* Hf3S5Se (space group Cm), sheet, layer number N = 1: PET-OMat-S+D3(BJ) (machine-learned potential) cleaving energy 0.40 J m⁻²
* In2BrI (space group Amm2), sheet, 2 layers thick: DFT (LDA) cleaving energy 0.45 J m⁻²
* Bi4AsTe4Cl (space group C2/m), sheet, 2 layers thick: PET-OMat-S+D3(BJ) (machine-learned potential) cleaving energy 0.42 J m⁻²
* C (space group R-3m), sheet, 4 layers thick: optB86b-vdW cleaving energy 0.46 J m⁻²
* Ga2TeSe (space group Cm), sheet, layer number N = 1: r²SCAN+D3(BJ) cleaving energy 0.26 J m⁻²
* WTe2 (space group Pmn21), sheet, layer number N = 1: PBE+D3(BJ) cleaving energy 0.57 J m⁻²
* BiSbSeTe2 (space group P2/m), sheet, 3 layers thick: PET-OMAD-S+D3(BJ) (machine-learned potential) cleaving energy 0.70 J m⁻²
* BVCGe (space group R3m), sheet, 3 layers thick: PBE+D3(BJ) cleaving energy 0.71 J m⁻²
* Hf2S3Se (space group Cm), sheet, layer number N = 1: PBE+D3(BJ) cleaving energy 0.39 J m⁻²
* ScFeCl6 (space group R3), sheet, 1 layer: DFT (LDA) cleaving energy 0.17 J m⁻²
* WMoS4 (space group C2/m), sheet, 2 layers thick: MACE-MPA-0+D3(BJ) (machine-learned potential) cleaving energy 0.51 J m⁻²
* CuSnO2 (space group P4mm), sheet, 1 layer: PBE+D3(BJ) cleaving energy 0.36 J m⁻²
* HfSnO3 (space group R-3), sheet, 2 layers thick: r²SCAN+rVV10 cleaving energy 0.25 J m⁻²
* In2SbBi (space group P4mm), sheet, 2 layers: vdW-DF-cx cleaving energy 0.80 J m⁻²
* 4H-CdI2, sheet, 2 layers thick: SevenNet-0+D3(BJ) (machine-learned potential) cleaving energy 0.22 J m⁻²
* 1T-TaS2, sheet, 5 layers thick: PBE+D3(BJ) cleaving energy 0.63 J m⁻²
* TiSSe (space group P3m1), sheet, 2 layers: PBE+D3(BJ) cleaving energy 0.56 J m⁻²
* MoTiS4 (space group Cm), sheet, 2 layers thick: PBE+D3(BJ) cleaving energy 0.59 J m⁻²
* MoTaSe4 (space group Cm), sheet, 2 layers thick: PBE+D3(BJ) cleaving energy 0.64 J m⁻²
* WSSe (space group Cm), sheet, 2 layers thick: PBE+D3(BJ) cleaving energy 0.61 J m⁻²
* BiAgPCl (space group R3m), sheet, 2 layers thick: PET-MAD-S 1.6+D3(BJ) (machine-learned potential) cleaving energy 0.93 J m⁻²
* Mo2WS4Se2 (space group Cm), sheet, 2 layers thick: SevenNet-l3i5+D3(BJ) (machine-learned potential) cleaving energy 0.57 J m⁻²
* portlandite CaH2O2, sheet, 2 layers thick: PBE+D3(BJ) cleaving energy 0.52 J m⁻²
* β-PbO, sheet, layer number N = 1: PBE+D3(BJ) cleaving energy 0.39 J m⁻²